Calculated properties

At the r2SCAN level, Ca₂Bi₂O₂S₃ [C2/m, no. 12] shows a calculated least direct gap with spin-orbit coupling of 1.52 eV.

According to r2SCAN+rVV10, RbAcGeSe₄ [P2₁/m, no. 11] has a calculated least direct gap with spin-orbit coupling of 2.05 eV.

At the r2SCAN+rVV10 level, Na₁₄Mg₂Te₉ [P3̄, no. 147] shows a calculated least direct gap with spin-orbit coupling of 2.49 eV.

At the r2SCAN+rVV10 level, KAuZrSe₃ [P2₁/m, no. 11] shows a calculated least direct gap with spin-orbit coupling of 0.65 eV.

At the r2SCAN+rVV10 level, C₅H₃Br₂HgI₂N [C2/c, no. 15] shows a calculated least direct gap with spin-orbit coupling of 2.73 eV.